First-principles data

r2SCAN+rVV10 with HSE06 band edges gives ZnGeO<sub>3</sub>(0001) covered by Co<sub>2</sub>AlSi<sub>2</sub>(0001) (remark: this method failed a lab check: a barrier's change between two metals on one substrate) an electron barrier of 0.731 eV and a hole barrier of 3.73 eV. r2SCAN with HSE06 band edges gives the Ho/ZnTe(001) interface (remark: this method failed a lab check: a barrier's change between two contacts on one III–V crystal; this method failed a lab check: a barrier's change between two nitrides or other such compounds on Si or Ge; 4f levels left out) an electron barrier of 0.62 eV and a hole barrier of 1.34 eV. r2SCAN+rVV10 with HSE06 band edges gives AlGaN<sub>2</sub>(010) [wurtzite (10-10)] covered by Ag<sub>3</sub>Sn(100) (remark: this method failed a lab check: a barrier's change between two metals on one substrate) an electron barrier of 2.14 eV and a hole barrier of 2.25 eV. r2SCAN+rVV10 with HSE06 band edges gives Fddd TiGe2(010) on P42/ncm AuI(001) (remark: this method failed a lab check: a barrier's change between two metals on one substrate) an electron barrier of 1.28 eV and a hole barrier of 0.83 eV. r2SCAN with HSE06 band edges predicts that V3Sn on CdSe(000-1) (remark: this method failed its lab check) has an electron barrier of 0.37 eV and a hole barrier of 1.05 eV. r2SCAN+rVV10 with HSE06 band edges predicts that monolayer PdSe2 on Ag(110) (remark: the sheet didn't stay whole; this method failed a lab check: a barrier's change between two contacts, against spectra) has an electron barrier of 0.730 eV and a hole barrier of 1.51 eV. r2SCAN with HSE06 band edges gives the RuSb/3C-SiC(100) interface (remark: this method failed its lab check) an electron barrier of 0.56 eV and a hole barrier of 1.66 eV. r2SCAN+rVV10 with HSE06 band edges gives trigonal La<sub>2</sub>O<sub>3</sub>(0001) covered by ScAl<sub>3</sub>(111) (remark: this method failed a lab check: a barrier's change between two metals on one substrate) an electron barrier of 1.06 eV and a hole barrier of 4.22 eV. r2SCAN with HSE06 band edges predicts that the Eu/AlP(001) interface (remark: this method failed a lab check: a barrier's change between two contacts on one III–V crystal; this method failed a lab check: a barrier's change between two nitrides or other such compounds on Si or Ge) has an electron barrier of 0.30 eV and a hole barrier of 1.96 eV. r2SCAN with HSE06 band edges gives the Zn/AlSb(110) interface (remark: this method failed a lab check: a barrier's change between two contacts on one III–V crystal; this method failed a lab check: a barrier's change between two nitrides or other such compounds on Si or Ge) an electron barrier of 0.984 eV and a hole barrier of 0.587 eV. r2SCAN+rVV10 with HSE06 band edges predicts that Fm-3m Cu(100) on C2/c Al2Ge2O7(100) (remark: this method failed a lab check: a barrier's change between two metals on one substrate) has an electron barrier of 3.41 eV and a hole barrier of 2.24 eV. r2SCAN+rVV10 with HSE06 band edges gives the TiN(001)/SiC(110) (zinc blende structure) interface an electron barrier of 0.69 eV. r2SCAN with HSE06 band edges gives the Mo<sub>2</sub>S<sub>3</sub>/CdZnTe<sub>2</sub>(001) interface (remark: this method failed its lab check) an electron barrier of 0.61 eV and a hole barrier of 0.87 eV. r2SCAN+rVV10 with HSE06 band edges gives ZnSiO<sub>3</sub>(110) covered by Mo(110) (remark: this method failed a lab check: a barrier's change between two metals on one substrate) an electron barrier of 1.81 eV and a hole barrier of 3.74 eV. r2SCAN+rVV10 with HSE06 band edges gives SiGe(110) covered by Sb(0001) (remark: this method failed a lab check: a barrier's change between two metals on one substrate) an electron barrier of 0.79 eV and a hole barrier of 0.22 eV. r2SCAN with HSE06 band edges predicts that the Li/CdTe(001) interface (remark: this method failed a lab check: a barrier's change between two contacts on one III–V crystal; this method failed a lab check: a barrier's change between two nitrides or other such compounds on Si or Ge) has an electron barrier of -0.555 eV and a hole barrier of 1.80 eV. r2SCAN+rVV10 with HSE06 band edges predicts that cubic ZrO<sub>2</sub>(111) covered by TiRu(110) (remark: this method failed a lab check: a barrier's change between two metals on one substrate) has an electron barrier of 1.23 eV and a hole barrier of 3.76 eV. r2SCAN+rVV10 with HSE06 band edges predicts that the Pd(001)/Al<sub>2</sub>O<sub>3</sub>(0001) (corundum structure) interface has an electron barrier of 5.55 eV. r2SCAN+rVV10 with HSE06 band edges predicts that the Mo(110)/ZnO(11−20) (wurtzite structure) interface has an electron barrier of -0.451 eV. r2SCAN with HSE06 band edges predicts that NiAs2 on Cd2SeTe(110) (remark: this method failed its lab check) has an electron barrier of 0.16 eV and a hole barrier of 0.94 eV. r2SCAN with HSE06 band edges gives the Hf/β-Ga<sub>2</sub>O<sub>3</sub>(001) interface (remark: this method failed its lab check) an electron barrier of -0.04 eV and a hole barrier of 4.23 eV. r2SCAN+rVV10 with HSE06 band edges predicts that SrP(10-10) covered by Ni<sub>3</sub>Si(110) (remark: this method failed a lab check: a barrier's change between two metals on one substrate) has an electron barrier of 0.74 eV and a hole barrier of 0.39 eV. r2SCAN+rVV10 with HSE06 band edges predicts that Ca<sub>2</sub>ZnN<sub>2</sub>(001) covered by Ta(110), fit 3 (remark: this method failed a lab check: a barrier's change between two metals on one substrate) has an electron barrier of 0.735 eV and a hole barrier of 0.863 eV. r2SCAN with HSE06 band edges gives ScIr2 on N-terminated diamond(111) (remark: this method failed its lab check) an electron barrier of 0.72 eV and a hole barrier of 4.57 eV. r2SCAN with HSE06 band edges predicts that the ZrCr<sub>2</sub>/SiGe(110) interface (remark: this method failed its lab check) has an electron barrier of 0.56 eV and a hole barrier of 0.47 eV. r2SCAN+rVV10 with HSE06 band edges predicts that Fm-3m Ag(110) on I-42d AgAlSe2(101) (remark: this method failed a lab check: a barrier's change between two metals on one substrate) has an electron barrier of 1.15 eV and a hole barrier of 1.16 eV. r2SCAN+rVV10 with HSE06 band edges predicts that Y<sub>3</sub>TaO<sub>7</sub>(010) covered by LuIr<sub>2</sub>(100) (remark: this method failed a lab check: a barrier's change between two metals on one substrate) has an electron barrier of 0.62 eV and a hole barrier of 4.44 eV. r2SCAN meta-GGA predicts that substitutional Sb on the Si site at the IrSi(001)/Si(111) interface (areal density 1.3 × 10¹⁴ cm⁻²) (remark: an idealized interface; this method failed its lab check) has an electron barrier of 0.14 eV and a hole barrier of 0.64 eV. r2SCAN+rVV10 with HSE06 band edges predicts that monoclinic HfO<sub>2</sub>(10-1) covered by Pb(110) (remark: this method failed a lab check: a barrier's change between two metals on one substrate) has an electron barrier of 1.81 eV and a hole barrier of 3.85 eV. HSE06 hybrid DFT gives N occupying the Si site at the junction of C49 TiSi<sub>2</sub>(010) with Si(001) (areal density 1.69 × 10¹⁴ cm⁻²) (remark: another sort of site lies lower; an idealized interface; the same calculation in r2SCAN failed its lab check) an electron barrier of 0.54 eV and a hole barrier of 0.61 eV. r2SCAN+rVV10 with HSE06 band edges gives Sr<sub>3</sub>GeO(010) covered by MoSi<sub>2</sub>(001) (remark: this method failed a lab check: a barrier's change between two metals on one substrate) an electron barrier of 1.09 eV and a hole barrier of -0.43 eV. r2SCAN with HSE06 band edges gives Ru2P on Si(110) (remark: this method failed its lab check) an electron barrier of 0.58 eV and a hole barrier of 0.54 eV.